First-principles data

r²SCAN run on tetragonal MgVPt2 (space group P4/mmm) finished: formation energy = -0.75 eV per atom
HSE run on trigonal CaRhF6 (space group P312) finished: sizes of the largest moments within atomic spheres (Rh) = 0.63 μB
DFT-LDA run on monoclinic TiMnO4 (space group P2/c), (001) surface plane, d_slab = 7.3 Å (remark: not the ground state) finished: net magnetic moment = 0.50 μB per atom
r²SCAN run on Sr2Ga (space group C2/m) finished: field gradient's asymmetry (Ga) = 0.23